Computed values

compound & space group & functional & remark & longitudinal elastic wave velocity (v$_{l}$) [km s⁻¹] & S-wave velocity V$_{S}$ [km s⁻¹] & v$_{m}$ [km s⁻¹] & Debye temperature (Θ$_{D}$) [K] & minimal lattice thermal conductivity (k$_{min}$) [W m⁻¹ K⁻¹] \\
\hline
Y$_{2}$Pt$_{3}$GaSi$_{4}$ & P$\bar{4}$m2 & DFT (r2SCAN) & metallic, and in good metals electrons carry most of the heat & 4.71 & 2.09 & 2.36 & 272 & 0.74 \\